First-principles data

We ran HSE06 on WTiNa$_2$O$_6$ [R3] and found that its total (electronic + ionic) dielectric constant is 14.9.
When TiCs$_2$O$_2$Te [Cmc2$_1$] (temperature: 300) is calculated with Boltzmann equation in PET-MAD, on a structure that the potential relaxed and DFT didn't, the directionally averaged lattice contribution to the thermal conductivity at 300 K (MLFF + BTE) is 0.40 W m⁻¹ K⁻¹, the lattice thermal conductivity along the most conductive direction at 300 K from the Boltzmann transport equation with a machine-learned potential is 0.46 W m⁻¹ K⁻¹, the lattice thermal conductivity along the least conductive direction at 300 K (BTE, machine-learned potential) is 0.36 W m⁻¹ K⁻¹, the ratio of κ$_L$ along the most conductive direction to that along the least conductive at 300 K (Boltzmann transport, ML interatomic potential) is 1.29, the MLIP-BTE average κ$_{lat}$ at 300 K with no isotope scattering is 0.41 W m⁻¹ K⁻¹ and the phonon ⟨Γ/ω⟩ at 300 K (MLIP, BTE) is 7.0 %.